Computed values

At the DFT (PBE) level, CsZn2F5 [I4_1md] shows a unit cell volume of 585.0 Å³ and a number of formula units Z of 4. At the SevenNet-0 (machine-learned potential) level, CaMgPt3O8 [R3m] shows a unit cell volume (hexagonal axes) of 505.8 Å³ and a number of atoms in the cell of 39. At the r2SCAN meta-GGA level, Co2PtPd [P4/nmm] shows a unit cell volume of 105.4 Å³ and a number of atoms in the cell of 8. At the r²SCAN+rVV10 level, Fr2NbAt6 [I4/mmm] shows a unit cell volume of 829.4 Å³, a number of atoms in the cell of 18 and a volume per atom of 46.08 Å³. At the r2SCAN meta-GGA level, Zn3Se6O13 [C2/c] shows a unit cell volume of 1307 Å³, a number of atoms in the cell of 88 and a volume per atom of 14.85 Å³. According to r²SCAN+rVV10, In3Sn4Te8 [C2/m] has a unit cell volume (30 atoms) of 936.3 Å³. At the r2SCAN meta-GGA level, zinc monoxide [F-43m] shows a unit cell volume (Z = 4) of 94.07 Å³. According to r²SCAN+U, Ag3Ru2Sb(SO4)6 [P1] has a unit cell volume (36 atoms) of 475.2 Å³. According to r2SCAN meta-GGA, Li8SnSi [P4/m] has a unit cell volume (10 atoms) of 168.0 Å³. At the optB88-vdW level, Hf2IrRhAs2 [P-4m2] shows a unit cell volume of 115.3 Å³ and a number of formula units Z of 1. According to PBE+U, Na3Ni2F7 [I4/mmm] has a unit cell volume of 311.3 Å³ and a number of formula units Z of 2. At the SevenNet-l3i5 (machine-learned potential) level, KBiTi2O6 [Amm2] shows a unit cell volume of 254.7 Å³ and a number of atoms in the cell of 20. At the r2SCAN meta-GGA level, Th2Au [I4/mcm] shows a unit cell volume (Z = 4) of 335.6 Å³. According to r²SCAN+rVV10, β-lead(II) orthovanadate has a unit cell volume of 392.1 Å³ and a number of formula units Z of 2. At the MACE-MPA-0 (machine-learned potential) level, Sc2SbS [R-3m] shows a unit cell volume (hexagonal axes) of 255.2 Å³ and a number of atoms in the cell of 12. At the r2SCAN meta-GGA level, Cd5Te4S [I-4] shows a unit cell volume (20 atoms) of 660.4 Å³. At the MACE-MPA-0 (machine-learned potential) level, AgHfPO5 [C2/c] shows a unit cell volume of 437.8 Å³ and a number of formula units Z of 4. At the DFT (PBEsol) level, Au2GaBS4 [I-4] shows a unit cell volume of 289.1 Å³ and a number of atoms in the cell of 16. According to DFT (PBE), SrAuGe [Imm2] has a unit cell volume (12 atoms) of 287.8 Å³. At the DFT (PBE) level, TiAgAl2 [Fm-3m] shows a unit cell volume of 263.3 Å³ and a number of atoms in the cell of 16. At the GFN1-xTB (tight binding) level, Si3Ge5 [P-43m] shows a unit cell volume of 187.4 Å³ and a number of formula units Z of 1. According to r²SCAN+U, at 300 K with vibrations, rutile manganous fluoride has a unit cell volume of 79.86 Å³, a number of formula units Z of 2 and a volume per atom of 13.31 Å³. According to DFT-LDA, beta-trimagnesium diarsenide has a unit cell volume of 103.6 Å³, a number of atoms in the cell of 5 and a volume per atom of 20.72 Å³. At the r2SCAN meta-GGA level, lithium orthotitanate [P-42_1c] shows a unit cell volume of 169.4 Å³, a number of atoms in the cell of 18 and a volume per atom of 9.410 Å³. According to MACE-MPA-0 (machine-learned potential), Sn3Pb2Si3 [Amm2] has a unit cell volume (16 atoms) of 492.1 Å³. According to DFT (PBEsol), MgBePb2P4 [I-4] has a unit cell volume of 370.7 Å³ and a number of atoms in the cell of 16. According to DFT (PBE), BaSrHfTiO6 [Pmmm] has a unit cell volume of 136.6 Å³ and a number of formula units Z of 1. At the LC-ωPBE level, MgVO2 [C2/m] shows a unit cell volume (8 atoms) of 76.98 Å³. According to BLYP, BaAg2MoS4 [I222] (remark: not the ground state) has a unit cell volume of 436.4 Å³ and a number of atoms in the cell of 16. At the DFT (PBEsol) level, Co2CuS4 [Fd-3m] shows a unit cell volume (56 atoms) of 812.2 Å³. According to r²SCAN+U, MgW2O6 [Pmn21] has a unit cell volume of 208.3 Å³ and a number of formula units Z of 2. According to DFT (PBEsol), Ca4PdS6 [R-3c] has a unit cell volume (hexagonal axes) of 1372 Å³, a number of formula units Z of 6 and a volume per atom of 20.79 Å³.